With r2SCAN, we obtain for Ba2Zn2ClF7 [#11] an isochoric heat capacity (50 K) of 73 J/(mol K), an isochoric heat capacity (100 K) of 162 J/(mol K), an isochoric heat capacity (200 K) of 244 J/(mol K), an isochoric heat capacity (298 K) of 270 J/(mol K), an isochoric heat capacity (600 K) of 292 J/(mol K) and an isochoric heat capacity (1000 K) of 296 J/(mol K). Calculations on m-TaS3 with r2SCAN+rVV10 yield an isochoric heat capacity (50 K) of 16.4 J/(mol K), an isochoric heat capacity (100 K) of 42.4 J/(mol K), an isochoric heat capacity (200 K) of 75.2 J/(mol K), an isochoric heat capacity (298 K) of 87.2 J/(mol K), an isochoric heat capacity (600 K) of 96.4 J/(mol K) and an isochoric heat capacity (1000 K) of 98.4 J/(mol K). Calculations on Sc(HCO2)3 [R-3c] with r2SCAN+rVV10 yield an isochoric heat capacity (50 K) of 43 J/(mol K), an isochoric heat capacity (100 K) of 91 J/(mol K), an isochoric heat capacity (200 K) of 144 J/(mol K), an isochoric heat capacity (298 K) of 174 J/(mol K), an isochoric heat capacity (600 K) of 234 J/(mol K) and an isochoric heat capacity (1000 K) of 274 J/(mol K). Calculations on Mg2MnSbO6 [#1] with r2SCAN+U yield an isochoric heat capacity (50 K) of 13 J/(mol K), an isochoric heat capacity (100 K) of 55 J/(mol K), an isochoric heat capacity (200 K) of 138 J/(mol K), an isochoric heat capacity (298 K) of 183 J/(mol K), an isochoric heat capacity (600 K) of 229 J/(mol K) and an isochoric heat capacity (1000 K) of 242 J/(mol K). With r2SCAN+U, we obtain for α-Fe2O3 an isochoric heat capacity (50 K) of 7.5 J/(mol K), an isochoric heat capacity (100 K) of 32.0 J/(mol K), an isochoric heat capacity (200 K) of 74.0 J/(mol K), an isochoric heat capacity (298 K) of 95.5 J/(mol K), an isochoric heat capacity (600 K) of 116.0 J/(mol K) and an isochoric heat capacity (1000 K) of 121.5 J/(mol K). In experiments on it, the heat capacity is 104.6 J/(mol K) (298 K). With r2SCAN, we obtain for SrTi2O5 [#63] an isochoric heat capacity (50 K) of 23.2 J/(mol K), an isochoric heat capacity (100 K) of 60.8 J/(mol K), an isochoric heat capacity (200 K) of 121.6 J/(mol K), an isochoric heat capacity (298 K) of 153.6 J/(mol K), an isochoric heat capacity (600 K) of 185.6 J/(mol K) and an isochoric heat capacity (1000 K) of 194.4 J/(mol K). With r2SCAN+rVV10, we obtain for NbS2F2 [#2] an isochoric heat capacity (50 K) of 15.0 J/(mol K), an isochoric heat capacity (100 K) of 43.5 J/(mol K), an isochoric heat capacity (200 K) of 85.5 J/(mol K), an isochoric heat capacity (298 K) of 103.5 J/(mol K), an isochoric heat capacity (600 K) of 118.5 J/(mol K) and an isochoric heat capacity (1000 K) of 122.5 J/(mol K). Calculations on La4Cu4O4Se3S [#99] with r2SCAN yield an isochoric heat capacity (50 K) of 131 J/(mol K), an isochoric heat capacity (100 K) of 242 J/(mol K), an isochoric heat capacity (200 K) of 333 J/(mol K), an isochoric heat capacity (298 K) of 365 J/(mol K), an isochoric heat capacity (600 K) of 389 J/(mol K) and an isochoric heat capacity (1000 K) of 395 J/(mol K). With r2SCAN+rVV10, we obtain for SrTeS3 [Pna21] an isochoric heat capacity (50 K) of 45.0 J/(mol K), an isochoric heat capacity (100 K) of 80.5 J/(mol K), an isochoric heat capacity (200 K) of 108.0 J/(mol K), an isochoric heat capacity (298 K) of 116.5 J/(mol K), an isochoric heat capacity (600 K) of 122.5 J/(mol K) and an isochoric heat capacity (1000 K) of 124.0 J/(mol K). With r2SCAN, we obtain for orthorhombic MnCoSi [#62] an isochoric heat capacity (50 K) of 8.4 J/(mol K), an isochoric heat capacity (100 K) of 30.6 J/(mol K), an isochoric heat capacity (200 K) of 55.5 J/(mol K), an isochoric heat capacity (298 K) of 64.8 J/(mol K), an isochoric heat capacity (600 K) of 72.0 J/(mol K) and an isochoric heat capacity (1000 K) of 73.8 J/(mol K). Calculations on ZnIn2Te2Se2 [#1] with r2SCAN+rVV10 yield an isochoric heat capacity (50 K) of 77.0 J/(mol K), an isochoric heat capacity (100 K) of 130.2 J/(mol K), an isochoric heat capacity (200 K) of 161.0 J/(mol K), an isochoric heat capacity (298 K) of 168.0 J/(mol K), an isochoric heat capacity (600 K) of 172.9 J/(mol K) and an isochoric heat capacity (1000 K) of 174.3 J/(mol K). Calculations on Zn2BeO3 [#44] with r2SCAN yield an isochoric heat capacity (50 K) of 15.0 J/(mol K), an isochoric heat capacity (100 K) of 39.0 J/(mol K), an isochoric heat capacity (200 K) of 80.4 J/(mol K), an isochoric heat capacity (298 K) of 106.8 J/(mol K), an isochoric heat capacity (600 K) of 136.2 J/(mol K) and an isochoric heat capacity (1000 K) of 144.6 J/(mol K).